Calculated properties

compound; space group; case; method; remark; result
chalcopyrite copper gallium telluride; I-42d; (110) slab, 4.2 Å thick; SevenNet-0+D3(BJ) (machine-learned potential); -; surface energy 0.45 J/m²
Sc3SBr7; P3m1; -; HSE06; -; computed least direct gap 3.65 eV
cotunnite (lead chloride); Pnma; -; WC; -; hole mass (harmonic mean over directions) 1.648 m_e
SrCuSF; Cmme; -; PBE; -; formation energy -2.06 eV per atom
NiAs-type SnCu; -; -; PBEsol; -; "lowest optical phonon at the zone centre (negative if imaginary) 115.6 cm⁻¹; resistivity from phonons at 300 K (in the basal plane) 5.019 μΩ cm; resistivity from phonons at 300 K (along c) 6.710 μΩ cm; electron-phonon coupling constant λ 0.322; electrons' mean free path at 300 K 16.98 nm"
LiInTiS4; Imma; -; r²SCAN; -; "electronic permittivity 9.02; lowest optical vibration at Γ -108 cm⁻¹; highest vibration at Γ, with the longitudinal shift 410 cm⁻¹"
TiSnTaS6; R3; sheet, 2 layers; r²SCAN+D3(BJ); -; cleavage energy 0.37 J/m²
RaCu2O4; Cmmm; -; r²SCAN; -; computed least direct gap 1.46 eV
Tl2ScMoF6; Fm-3m; -; r²SCAN+U; -; formation energy -2.60 eV per atom
HfNbC2; P4/mmm; -; PET-OMAD-S (machine-learned potential); -; bulk modulus 254 GPa
AgNi2Cl7; P2/c; -; r²SCAN; -; computed band gap 0.34 eV
Sr2HgP2; I4/mmm; -; r²SCAN+rVV10; -; "density 4.75 g/cm³; energy above competing phases 46 meV/atom; cohesive energy 3.31 eV/atom"
Ta3Ir3ZnSb2; Imm2; -; HSE06; -; computed band gap 1.20 eV
cubic zirconium oxysulfide; -; (001) slab, 11.5 Å thick; PBE; -; surface electron affinity 2.90 eV
Te2S; C2; -; r²SCAN; -; electron effective mass 0.39 electron masses
Cu3Au-type PtCu3; -; at a pressure of 12 GPa; r²SCAN; doubtful; "electron-phonon coupling constant λ 0.123; electrons' mean free path at 300 K 34.34 nm"